{"compound": "SiC", "space_group": "R3m, #160", "method": "DFT-HSE06", "theoretical band gap [eV]": 2.24, "lab value": "SiC (4H, P63mc): band gap = 3.26 eV (300 K)"}
{"compound": "Co6ZnGaSn4", "space_group": "P6/mmm, #191", "method": "HSE12s", "theoretical band gap [eV]": 0.00}
{"compound": "Li4Sr3P4", "space_group": "Immm, #71", "method": "DFT-HSE06", "theoretical band gap [eV]": 0.80}
{"compound": "NaPbScF6", "space_group": "P-31c, #163", "method": "DFT-HSE06", "theoretical band gap [eV]": 6.67}
{"compound": "In2Ga2N3As", "space_group": "P3m1", "system": "+1.6% uniaxial strain along [0001], other dimensions held", "method": "DFT-r2SCAN", "theoretical band gap [eV]": 0.00}
{"compound": "MnC2O4·2H2O", "space_group": "C2/c", "method": "r2SCAN+U+rVV10", "theoretical band gap [eV]": 2.56}
{"compound": "HfWMn4", "space_group": "F-43m, #216", "method": "DFT-r2SCAN", "theoretical band gap [eV]": 0.00}
{"compound": "Ru4Pd5", "space_group": "I4/mmm", "method": "DFT-PBEsol", "theoretical band gap [eV]": 0.00}
{"compound": "WTiIr2O8", "space_group": "Cmm2, #35", "system": "-0.5% biaxial strain in the (100) plane", "method": "DFT-r2SCAN", "theoretical band gap [eV]": 0.78}
{"compound": "Sr2YPuO6", "space_group": "P21/c, #14", "method": "DFT-HSE06", "theoretical band gap [eV]": 3.11}
{"compound": "Nb3Pb", "space_group": "Cmcm", "method": "DFT-r2SCAN", "theoretical band gap [eV]": 0.00, "lab value": "Nb3Pb (A15, Pm-3n): band gap = 0 eV (a metal, no gap)"}
{"compound": "Ca3Sm2UP6", "space_group": "C2/m, #12", "method": "DFT-HSE06", "remark": "4f levels left out", "theoretical band gap [eV]": 1.24}
{"compound": "Ba2Pd3GaSn4", "space_group": "P-4m2, #115", "method": "DFT-r2SCAN", "theoretical band gap [eV]": 0.00}
{"compound": "La2Y2O4TeSe", "space_group": "Amm2", "system": "+2% biaxial strain in the (001) plane", "method": "DFT-HSE06", "theoretical band gap [eV]": 2.75}
{"compound": "Ta2NbSbO10", "space_group": "Pm, #6", "method": "AM05", "theoretical band gap [eV]": 1.90}
{"compound": "Zr2CoPtCu2Al2", "space_group": "P-4m2", "method": "DFT-HSE06", "theoretical band gap [eV]": 0.00}